First-principles data

NaSrTbCl₆ [P3] by r2SCAN meta-GGA → crystallographic density D_x 3.79 g/cc, formation energy with respect to competing phases 14 meV atom⁻¹
K₄Cr₃O₆Cl₇ [C2/m] by r2SCAN meta-GGA → mean atomic volume 25.6 Å³/atom
cubic zinc(II) sulfide by AM05 → orientationally averaged effective hole mass (harmonic average) 0.364 m_e [measured: hole mass = 0.59 m_e (zincblende, 300 K)]
AgMnF₆ [P4/m] by r²SCAN+U → crystallographic density D_x 3.87 g/cc, formation energy with respect to competing phases 67 meV atom⁻¹, DOS(E_F) 0.12 per eV per atom
Tl₂SrO₂ [R3̄m] by DD-r²SCANH with spin-orbit coupling → calculated bandgap 2.78 eV
B2 MgAg [Pm-3m], +0.8% biaxial strain in the (110) plane by GGA-PBEsol → λ 0.240, electronic mean free path at room temperature 24.60 nm
LiNiRuF6 [P312] by r²SCAN+rVV10 → net spin moment 0.33 μB per atom
SrWSe₄ [I4₁/a] by GGA-PBEsol → crystallographic density D_x 5.616 g/cc, avg. NN distance r_NN 2.463 angstrom, lattice constant a 6.518 angstrom, unit cell dimension c 16.35 angstrom, mean first-shell distance ⟨R⟩ for the Se site 2.322 angstrom
wurtzite cadmium(II) sulfide [P6₃mc] by GGA-PBEsol → calculated minimum direct band gap 1.086 eV [measured: band gap = 2.4 eV (295 K)]
beryllium-doped BAs with a dopant concentration of 10^19.67 cm⁻³, grown at 725 °C and anion share 0.6 by VASP (PBEsol) (remark: an upper limit) → base-10 logarithm of the compensating charge per cubic centimeter 12
as-grown Si:Al (Al concentration 10^19 cm⁻³, growth at 1000 °C) by our DFT code (r²SCAN) (remark: in holes, at the solubility limit) → common logarithm of the doping limit per cubic centimetre 19.55
Tl2UO4 [P-3m1] by r²SCAN+rVV10 → net spin moment 0.00 μB per atom